DFT results

We ran AM05 on CGaMnZr [P6̄m2] (remark: another spin order may be lower) and found that its magnetic moment is 1.25 μB per formula unit.

We ran DFT-PBE on FeNi₃PtRu₃ [P4̄m2] (remark: another spin order may be lower) and found that its magnetic moment is 2.79 μB per formula unit.

When Ba₈PPt₃ [R3̄m] is calculated with r2SCAN+rVV10, the magnetic moment is 0.00 μB per formula unit.

When AgCr2Te4 [Fd-3m] is calculated with DFT-r2SCAN, the magnetic moment is 5.63 μB per formula unit.

We ran r2SCAN+rVV10 on CsLuCdTe3 [Cmcm] and found that its magnetic moment is 0.00 μB per formula unit.

When Al₄Mo [Immm] is calculated with RPBE, the magnetic moment is 0.47 μB per formula unit.

We ran DFT-r2SCAN on Y2ScMg3 [P4/mmm] and found that its magnetic moment is 0.17 μB per formula unit.

We ran DFT-r2SCAN on B2 GaRu and found that its magnetic moment is 0.00 μB per formula unit.

When F₆OYb₄ [P4₂/nmc] is calculated with DFT-r2SCAN (remark: the magnetic order is undecided), the magnetic moment is 0.00 μB per formula unit.

When C15 HfZn₂ is calculated with HSE06+D3, the magnetic moment is 1.12 μB per formula unit.

We ran DFT-r2SCAN on Al₂N₄SiZn [Pc] and found that its magnetic moment is 0.00 μB per formula unit.

When CuGaInO₄ [Cm] is calculated with DFT-PBEsol (remark: another spin order may be lower), the magnetic moment is 1.01 μB per formula unit.